Calculated properties

Rb2K2Mg2SnSi [Amm2] / MACE-MPA-0 (machine-learned potential) / shear modulus (Hill average) 4.73 GPa / Young's modulus (Hill average) 12.56 GPa / Poisson's ratio (Hill average) 0.329 / longitudinal speed of sound in a polycrystal 2.801 km/s / transverse speed of sound in a polycrystal 1.415 km/s / elastic Debye temperature 139.2 K
anti-K2NiF4-type Ca₄Sb₂O(001) / r2SCAN+rVV10 / surface energy 0.57 J/m2
CdBeSe2 [Pmc21] / r²SCAN / strongest infrared line 363 cm-1 / strongest infrared line's intensity 461 km/mol / total infrared intensity 1443 km/mol / highest polar longitudinal frequency 537 cm-1
Li₂BaSiS₄ [I4̄2m], 600 K / r²SCAN / median free path (heat carriers) 15 nm / median speed (heat carriers) 2.6 km/s / median lifetime (heat carriers) 4.6 ps
Nb5Mo4Al [P4/mmm], (110) surface, 6.9 Å film / r²SCAN / surface energy 2.62 J/m2
C₆H₆OS₄ [Cc] / r2SCAN+rVV10 / distance to the next valence band 0.00 eV
beta′-As₂Te₃ / r2SCAN with spin–orbit coupling (remark: The undoped crystal's own electrons and holes change the coefficient by 10 μV/K or more up to 10¹⁹ per cm³ at 600 K and up to 10²⁰ at 900 K, and the second set's often at heavier doping and lower temperature too. Those values, of which some even have their sign reversed, hang on the gap, and on giving electrons and holes the same relaxation time. r2SCAN usually makes a gap too narrow. In the DFT code and without spin-orbit coupling, HSE06 gives these bands a gap of 0.62 eV) / undoped Seebeck coefficient (300 K) -120 μV/K / undoped Seebeck coefficient (600 K) -40 μV/K / undoped Seebeck coefficient (900 K) -13 μV/K
FeCr₂S₄ [C2/m] / r2SCAN+U and PBEsol+U / strongest infrared line 323 cm-1 / strongest infrared line's intensity 601 km/mol / total infrared intensity 2357 km/mol / highest polar longitudinal frequency 383 cm-1